According to r2SCAN+rVV10, ScS₂ [P4₂/nmc, No. 137] has a density of 3.09 g/cm³, a formation energy with respect to competing phases of 289 meV/atom, a crystal binding energy relative to isolated atoms of 5.01 eV/atom and a density of states at the Fermi energy of 0.15 per eV per atom. According to r2SCAN+U, La₂CuTcO₆ [P2₁/c, No. 14] has a density of 7.00 g/cm³ and a formation energy with respect to competing phases of 27 meV/atom. At the r2SCAN+rVV10 level, Hg₂ZnS₃ [Pc, No. 7] shows a density of 6.90 g/cm³, a formation energy with respect to competing phases of 70 meV/atom and a crystal binding energy relative to isolated atoms of 2.48 eV/atom. At the r2SCAN+rVV10 level, amorphous In57Hf25Al18 oxide (remark: a learned potential made the glass) shows a density of 6.91 g/cm³. At the DFT-r2SCAN level, TcPt₃ [R-3m, No. 166] shows a density of 18.93 g/cm³, a formation energy with respect to competing phases of 72 meV/atom, a crystal binding energy relative to isolated atoms of 5.93 eV/atom and a density of states at the Fermi energy of 1.10 per eV per atom. According to r2SCAN+U, BaCoTeO₅ [C2/c, No. 15] has a density of 5.79 g/cm³. At the DFT-r2SCAN level, Re₂₀Zn₃Al₇ [P4/mmm, No. 123] shows a density of 16.00 g/cm³ and a density of states at the Fermi energy of 0.47 per eV per atom. At the DFT-r2SCAN level, Co2Al [Pnma] shows a density of 6.79 g/cm³, a formation energy with respect to competing phases of 138 meV/atom, a crystal binding energy relative to isolated atoms of 4.57 eV/atom and a density of states at the Fermi energy of 0.43 per eV per atom. At the r2SCAN+D3(BJ) level, AgC₂SeSO₆F₆ [P1, No. 1] shows a density of 3.131 g/cm³, a mean nearest-neighbour distance of 1.476 Å, an a of 4.968 Å, a b-axis lattice constant of 5.119 Å, a c-axis lattice parameter of 10.84 Å and an average distance from S to its 3 nearest neighbors of 1.457 Å. According to DFT-r2SCAN, Sc₂MgCo₂ [Immm, No. 71] has a density of 4.54 g/cm³. At the DFT-r2SCAN level, NiTi₆N₇ [C2/m, No. 12] shows a density of 5.59 g/cm³, a formation energy with respect to competing phases of 55 meV/atom, a crystal binding energy relative to isolated atoms of 6.38 eV/atom and a density of states at the Fermi energy of 0.36 per eV per atom. At the DFT-r2SCAN level, Hf₇Zr₈WO₃₂ [I-42m, No. 121] shows a density of 8.32 g/cm³, a formation energy with respect to competing phases of 63 meV/atom and a crystal binding energy relative to isolated atoms of 7.54 eV/atom. At the DFT-r2SCAN level, ZnAl₂SnP₄ [I-42m, No. 121] shows a density of 3.49 g/cm³, a formation energy with respect to competing phases of 3 meV/atom and a crystal binding energy relative to isolated atoms of 3.69 eV/atom. At the r2SCAN+U level, Pb₂Ti₃O₈ [C2/m, No. 12] shows a density of 6.28 g/cm³ and a formation energy with respect to competing phases of 22 meV/atom. According to r2SCAN+rVV10, glassy Y₄₀O₆₀ (remark: a learned potential made the glass) has a density of 5.06 g/cm³. According to r2SCAN+U, NiW₂O₆ [Pnnm, No. 58] has a density of 8.69 g/cm³ and a formation energy with respect to competing phases of 11 meV/atom.